{"formula": "CsMgBeI₅ (cesium magnesium beryllium iodide)", "sg": "P1, #1", "xc": "r2SCAN meta-GGA", "lowest ω_opt(Γ) (< 0 if imaginary) [cm^-1]": 24.21}
{"formula": "Cd2 Mg2 Se3 Te1", "sg": "C2, #5", "case": "Hᵢ", "xc": "HSE06 hybrid DFT", "(+/-) level relative to the valence band maximum [eV]": 1.62, "(+/-) level's depth below the conduction band minimum [eV]": 0.77}
{"formula": "amorphous Al₀.₈Ga₀.₂O₁.₅/4H-SiC interface", "xc": "r²SCAN with hybrid band edges", "remark": "a learned potential made the glass; this method failed a lab check: barrier for electrons", "conduction band discontinuity (Al₀.₈Ga₀.₂O₁.₅ relative to 4H-SiC) [eV]": 0.493}
{"formula": "tetragonal zircon BiVO4", "sg": "I41/amd", "xc": "r2SCAN meta-GGA", "computed lowest direct bandgap [eV]": 2.871}
{"formula": "amorphous Y₀.₆Be₀.₄O₁.₃/4H-SiC interface", "xc": "r²SCAN with hybrid band edges", "remark": "a learned potential made the glass", "valence band discontinuity (hole barrier) [eV]": 2.314}
{"formula": "Ca₂AcPaP₄ (calcium actinium protactinium phosphide)", "sg": "P2/m, #10", "xc": "r²SCAN+rVV10 shifted to the HSE06 gap", "computed onset–gap separation (E_onset − E_gap) [eV]": 0.29, "photon energy hν at the 10 per micron onset of direct absorption [eV]": 1.56, "coefficient of direct absorption for 589 nm light [per μm]": 32, "limiting efficiency of a 0.5-micrometre-thick solar cell based on the direct absorption spectrum [%]": 19.1}
{"formula": "Ag1 Al1 Br1 Cl3", "sg": "P1, #1", "xc": "r²SCAN+rVV10", "electron effective mass m* [m0]": 0.44}
{"formula": "BaSrCu₂O₄ (barium strontium copper oxide)", "sg": "Amm2, #38", "xc": "r2SCAN meta-GGA", "T_MFA [K]": 474, "Weiss temperature θW [K]": -359, "magnon bandwidth [meV]": 483}
{"formula": "ScVO₄(110) on a TiO₂(100) (P4₂/mnm) substrate, lattice match 2", "xc": "r²SCAN+rVV10", "work of separation W_sep [J m-2]": 1.65, "closest atomic contact across the interface [Å]": 1.79, "interface dipole Δ [eV]": -0.137}
{"formula": "amorphous AlN", "case": "interstitial Cu", "xc": "HSE06 hybrid DFT", "remark": "this method failed its lab check in oxides; a learned potential made the glass", "standard deviation of the (+2/+1) charge transition level above the VBM across sites [eV]": 0.41, "standard deviation of the (+1/0) charge transition level above the VBM across sites [eV]": 0.36, "standard deviation of the (0/-1) charge transition level above the VBM across sites [eV]": 0.38, "standard deviation of the (+1/-1) charge transition level above the VBM across sites [eV]": 0.32}
{"formula": "Au(111) on a ferroelectric orthorhombic ZrO₂(210) substrate", "xc": "r²SCAN+rVV10", "closest atomic contact across the interface [Å]": 2.23, "interface dipole Δ [eV]": 0.59}
{"formula": "V₁₂Ga₃As (vanadium gallium arsenide)", "sg": "Pmmm, #47", "xc": "r2SCAN meta-GGA", "V 3d projected DOS at the Fermi level (states/eV per V atom)": 1.44, "Ga 4s projected DOS at the Fermi level (states/eV per Ga atom)": 0.021, "Ga 4p projected DOS at the Fermi level (states/eV per Ga atom)": 0.29, "As 4s projected DOS at the Fermi level (states/eV per As atom)": 0.019, "As 4p projected DOS at the Fermi level (states/eV per As atom)": 0.13}
{"formula": "Mg₆TiO₈ (magnesium titanium oxide)", "sg": "Cmcm, #63", "xc": "HSE06 hybrid DFT", "energy above the lowest-energy combination of other phases [meV per atom]": 30}
{"formula": "PbS3", "sg": "P21/m", "xc": "phonons at Γ and the response to a field (r²SCAN+rVV10)", "εs (AMSET input)": 24.7, "effective polar optical phonon energy [meV]": 24}
{"formula": "Bi₅V₃O₁₅ (bismuth vanadium oxide)", "sg": "P1, #1", "xc": "r²SCAN+U", "volume per atom [Å3/atom]": 14.2}
{"formula": "F6 Ge1 Te2 Zn3", "sg": "C2, #5", "xc": "r2SCAN meta-GGA", "shortest Ge–F bond length [Å]": 1.77, "shortest Zn–F bond length [Å]": 2.01, "shortest Zn–Te bond length [Å]": 2.58}
{"formula": "NH₄FePO₄·H₂O", "sg": "Pc, #7", "xc": "r²SCAN+U+rVV10", "electric field gradient (EFG) Vzz at nitrogen nuclei [×10²¹ V/m²]": 1.18, "nitrogen electric field gradient (EFG) asymmetry parameter": 0.23, "absolute value of the nuclear quadrupole coupling constant of nitrogen [MHz]": 0.585, "position of the highest-frequency peak in the nitrogen NQR spectrum [MHz]": 0.473, "electric field gradient (EFG) Vzz at iron nuclei [×10²¹ V/m²]": 18.3, "iron electric field gradient (EFG) asymmetry parameter": 0.15}
{"formula": "Co3GaGe2", "sg": "P6/mmm", "xc": "r2SCAN meta-GGA", "modulus of rigidity [GPa]": 90, "E-modulus [GPa]": 224}
{"formula": "Gd-Ni-Zn compound GdNiZn", "sg": "P-62m, #189", "case": "(10-10) facet, top layer Gd, then Ni", "xc": "r2SCAN meta-GGA", "μ_loc (topmost Gd atoms) [μ_B]": 7.08}
{"formula": "EuPdTl2", "sg": "Cmcm", "case": "(100) surface, ending in EuPdTl2 over EuPdTl2", "xc": "r2SCAN meta-GGA", "μ_loc (topmost Eu atoms) [μ_B]": 6.92}
{"formula": "Ru(0001) in contact with In₂O₃(110) (bixbyite type)", "xc": "r²SCAN+rVV10", "remark": "this method failed a lab check: a work of adhesion's change between two substrates", "work of separation W_sep [J m-2]": 2.09, "adhesion work (no more than twice the surface energy of the metal) [J m-2]": 2.09, "contact angle [degrees]": 111}
{"formula": "C5H4N2O2", "sg": "P21/m", "xc": "HSE06+D3", "shortest N–neighbor distance in the first coordination shell [Å]": 1.323, "distance from nitrogen to the furthest atom in its first coordination sphere [Å]": 1.332}
{"formula": "Hf3ON", "sg": "R3m", "xc": "r²SCAN+D3(BJ)-ATM", "volume per atom [Å3/atom]": 13.8}
{"formula": "Cu-Tl compound CuTl₅", "sg": "P4/mmm, #123", "case": "with the lattice vectors of CuIn₅", "xc": "r2SCAN meta-GGA", "average nearest-neighbour interatomic distance [Å]": 3.018, "average Tl-site bond length (first coordination sphere) [Å]": 3.246}